Computed values

[r2SCAN] Ca₃AgAu₂ in Cmmm, no. 65: modulus of rigidity (G) = 19.4 GPa, Young's modulus E = 51.5 GPa, transverse contraction ratio = 0.33, density ρ = 7.19 g/cm³, bulk modulus B = 49.9 GPa, Ranganathan–Ostoja-Starzewski anisotropy index = 0.09
[r2SCAN] MgGaAlO₄ in P4₁22, no. 91: modulus of rigidity (G) = 95.7 GPa, Young's modulus E = 246 GPa, transverse contraction ratio = 0.29, density ρ = 4.44 g/cm³, bulk modulus B = 193 GPa, Ranganathan–Ostoja-Starzewski anisotropy index = 1.0
[r2SCAN] BaSr₂PtO₆ in P2₁/c, no. 14: modulus of rigidity (G) = 33.5 GPa, Young's modulus E = 89.8 GPa, transverse contraction ratio = 0.34, density ρ = 6.39 g/cm³, bulk modulus B = 92.6 GPa, Ranganathan–Ostoja-Starzewski anisotropy index = 0.48
[r2SCAN+rVV10] C₂₀H₂₂F₄O₆S₂ in C2, no. 5: modulus of rigidity (G) = 4.8 GPa, Young's modulus E = 12.9 GPa, transverse contraction ratio = 0.35, density ρ = 1.60 g/cm³, bulk modulus B = 13.3 GPa, Ranganathan–Ostoja-Starzewski anisotropy index = 1.1
[r2SCAN+rVV10] Cu2SnSeS2 in Cmc21: modulus of rigidity (G) = 27 GPa, Young's modulus E = 72 GPa
[r2SCAN] Ti₆N in P3̄1c, no. 163: modulus of rigidity (G) = 59 GPa, Young's modulus E = 154 GPa
[r2SCAN+U] FeP₂TeO₈ in P1̄, no. 2: modulus of rigidity (G) = 16.6 GPa, Young's modulus E = 38.6 GPa, transverse contraction ratio = 0.16, density ρ = 3.66 g/cm³, bulk modulus B = 14.5 GPa, Ranganathan–Ostoja-Starzewski anisotropy index = 2.8
[r2SCAN] GdRuO₃ in Cmcm, no. 63: modulus of rigidity (G) = 81 GPa, Young's modulus E = 217 GPa
[r2SCAN] CoPt₇ in Fm3̄m, no. 225: modulus of rigidity (G) = 84 GPa, Young's modulus E = 228 GPa
[r2SCAN] Ba₂SrB₆O₁₂ in R3̄c, no. 167: modulus of rigidity (G) = 18.5 GPa, Young's modulus E = 49.5 GPa, transverse contraction ratio = 0.34, density ρ = 3.69 g/cm³, bulk modulus B = 41.1 GPa, Ranganathan–Ostoja-Starzewski anisotropy index = 6.5
[r2SCAN] Li₂PbGeS₄ in I4̄2m, no. 121: modulus of rigidity (G) = 19.8 GPa, Young's modulus E = 51.1 GPa, transverse contraction ratio = 0.29, density ρ = 4.18 g/cm³, bulk modulus B = 41.2 GPa, Ranganathan–Ostoja-Starzewski anisotropy index = 0.48; vs measured: density 4.244 g/cm³ (tetragonal, 173 K, calculated from X-ray cell)
[r2SCAN] Hf₃NiCu₂Al₃ in P6̄2m, no. 189: modulus of rigidity (G) = 84.5 GPa, Young's modulus E = 213 GPa, transverse contraction ratio = 0.26, density ρ = 9.36 g/cm³, bulk modulus B = 148 GPa, Ranganathan–Ostoja-Starzewski anisotropy index = 0.64
[r2SCAN] YSb3Te7Se2 in C2221: modulus of rigidity (G) = 14 GPa, Young's modulus E = 35 GPa
[r2SCAN] Y₃AgAu₂In₃ in P6̄2m, no. 189: modulus of rigidity (G) = 37.6 GPa, Young's modulus E = 98.7 GPa, transverse contraction ratio = 0.31, density ρ = 8.99 g/cm³, bulk modulus B = 86.9 GPa, Ranganathan–Ostoja-Starzewski anisotropy index = 2.8
[r2SCAN] HgBeS₂ in I4̄2d, no. 122: modulus of rigidity (G) = 35 GPa, Young's modulus E = 91 GPa
[r2SCAN+rVV10] C11H12ClO4P in P-1: modulus of rigidity (G) = 5.1 GPa, Young's modulus E = 13.6 GPa, transverse contraction ratio = 0.33, density ρ = 1.61 g/cm³, bulk modulus B = 12.7 GPa, Ranganathan–Ostoja-Starzewski anisotropy index = 4.2
[r2SCAN] Hf₂MnCo₅B₂ in P4/mbm, no. 127: modulus of rigidity (G) = 134 GPa, Young's modulus E = 333 GPa, transverse contraction ratio = 0.24, density ρ = 10.7 g/cm³, bulk modulus B = 215 GPa, Ranganathan–Ostoja-Starzewski anisotropy index = 0.11
[r2SCAN] Rb₂KHoF₆ in P2₁/c, no. 14: modulus of rigidity (G) = 13.3 GPa, Young's modulus E = 35.5 GPa, transverse contraction ratio = 0.33, density ρ = 4.14 g/cm³, bulk modulus B = 34.9 GPa, Ranganathan–Ostoja-Starzewski anisotropy index = 0.45
[r2SCAN+U] Ba₂Co(BO₃)₂ in C2/m, no. 12: modulus of rigidity (G) = 31.7 GPa, Young's modulus E = 85.1 GPa, transverse contraction ratio = 0.34, density ρ = 5.42 g/cm³, bulk modulus B = 76.6 GPa, Ranganathan–Ostoja-Starzewski anisotropy index = 4.3
[r2SCAN+U] Cu₆SnO₈ in Fm3̄m, no. 225: modulus of rigidity (G) = 42 GPa, Young's modulus E = 114 GPa
[r2SCAN] Ta2Cr3Ge in P63/mmc: modulus of rigidity (G) = 137 GPa, Young's modulus E = 346 GPa, transverse contraction ratio = 0.27, density ρ = 11.8 g/cm³, bulk modulus B = 246 GPa, Ranganathan–Ostoja-Starzewski anisotropy index = 0.03
[r2SCAN] RbAlSiTe₄ in I222, no. 23: modulus of rigidity (G) = 7 GPa, Young's modulus E = 18 GPa
[r2SCAN] RbSnIO6 in P6322: modulus of rigidity (G) = 25 GPa, Young's modulus E = 64 GPa
[r2SCAN] ZrNb3Al2C2 in P3m1: modulus of rigidity (G) = 116 GPa, Young's modulus E = 283 GPa
[r2SCAN] La₁₀In₃As₃ in P6̄2m, no. 189: modulus of rigidity (G) = 25.8 GPa, Young's modulus E = 66.0 GPa, transverse contraction ratio = 0.28, density ρ = 6.38 g/cm³, bulk modulus B = 49.5 GPa, Ranganathan–Ostoja-Starzewski anisotropy index = 0.08
[r2SCAN+rVV10] Rb₂NaIrCl₆ in P3̄m1, no. 164: modulus of rigidity (G) = 6.9 GPa, Young's modulus E = 17.7 GPa, transverse contraction ratio = 0.28, density ρ = 3.70 g/cm³, bulk modulus B = 12.9 GPa, Ranganathan–Ostoja-Starzewski anisotropy index = 4.5
[r2SCAN+U] KFe(SO4)2 in C2/m: modulus of rigidity (G) = 24.7 GPa, Young's modulus E = 61.0 GPa, transverse contraction ratio = 0.23, density ρ = 2.88 g/cm³, bulk modulus B = 31.0 GPa, Ranganathan–Ostoja-Starzewski anisotropy index = 1.4; vs measured: density 2.92 g/cm³ (yavapaiite, calculated from X-ray cell)
[r2SCAN] TiMnCoGe in F-43m: modulus of rigidity (G) = 133 GPa, Young's modulus E = 333 GPa, transverse contraction ratio = 0.25, density ρ = 8.11 g/cm³, bulk modulus B = 221 GPa, Ranganathan–Ostoja-Starzewski anisotropy index = 0.00
[r2SCAN] TaW in Cmme, no. 67: modulus of rigidity (G) = 96.5 GPa, Young's modulus E = 257 GPa, transverse contraction ratio = 0.33, density ρ = 18 g/cm³, bulk modulus B = 253 GPa, Ranganathan–Ostoja-Starzewski anisotropy index = 0.18
[r2SCAN] Mn₃FeSi₄ in R3, no. 146: modulus of rigidity (G) = 113 GPa, Young's modulus E = 282 GPa
[r2SCAN] Zr₂Ga₃ in Fdd2, no. 43: modulus of rigidity (G) = 75 GPa, Young's modulus E = 187 GPa
[r2SCAN] La₄CoSn₂ in I4/mmm, no. 139: modulus of rigidity (G) = 27.9 GPa, Young's modulus E = 71.2 GPa, transverse contraction ratio = 0.28, density ρ = 6.36 g/cm³, bulk modulus B = 53.1 GPa, Ranganathan–Ostoja-Starzewski anisotropy index = 0.13